formula & space group & theory & remark & net magnetic moment [μB/formula unit] \\
\hline
CrTiN$_2$ & C2/m, No. 12 & HSE06 & doubtful; another spin order may be lower & 2.01 \\
SnCu$_{12}$Ca$_3$O$_{16}$ & C2/m, No. 12 & HSE06 & the magnetic order is undecided & 2.00 \\
Ir$_3$YB$_2$ & C2/m, No. 12 & r²SCAN & - & 0.00 \\
trigonal dititanium carbide & R-3m, No. 166 & r²SCAN & - & 0.00 \\
Mn$_4$AsCl$_5$ & Imma, No. 74 & r²SCAN+U+rVV10 & - & 0.00 \\
CoY$_3$O$_6$ & R-3, No. 148 & r²SCAN & - & 0.00 \\
chalcopyrite lithium indium sulfide & - & r²SCAN & - & 0.00 \\
Y2Si3 & P-1 & PBEsol & - & 0.00 \\